Calculated properties

Task: estimate the r²SCAN + SOC result for electrons in Cd3ZnO4 (P-43m) (remark: The undoped crystal's own electrons and holes change the coefficient by 10 μV/K or more up to 10¹⁸ per cm³ at 600 K and up to 10¹⁹ at 900 K, and the second set's often at heavier doping and lower temperature too. Those values hang on the gap, and on giving electrons and holes the same relaxation time. r2SCAN usually makes a gap too narrow. HSE06 gives these bands a gap of 1.21 eV).
Answer: thermopower S with 1e+18 carriers/cm³ at 900 K -99 μV/K, thermopower S with 1e+19 carriers/cm³ at 900 K -109 μV/K and thermopower S with 1e+20 carriers/cm³ at 900 K -73 μV/K

Task: estimate the DFT-HSE06 result for holes in BiSb7Te12 (C2/m).
Answer: thermopower S with 1e+18 carriers/cm³ at 900 K 59 μV/K, thermopower S with 1e+19 carriers/cm³ at 900 K 357 μV/K, thermopower S with 1e+20 carriers/cm³ at 900 K 227 μV/K and thermopower S with 1e+21 carriers/cm³ at 900 K 84 μV/K

Task: estimate the HSE06 + SOC result for electrons in RbPO3 (P2_1/c).
Answer: thermopower S with 1e+18 carriers/cm³ at 900 K -542 μV/K, thermopower S with 1e+19 carriers/cm³ at 900 K -345 μV/K and thermopower S with 1e+20 carriers/cm³ at 900 K -162 μV/K

Task: estimate the r²SCAN + SOC result for electrons in NaGe3P3 (Pmc2_1).
Answer: thermopower S with 1e+18 carriers/cm³ at 900 K -576 μV/K, thermopower S with 1e+19 carriers/cm³ at 900 K -383 μV/K, thermopower S with 1e+20 carriers/cm³ at 900 K -223 μV/K and thermopower S with 1e+21 carriers/cm³ at 900 K -140 μV/K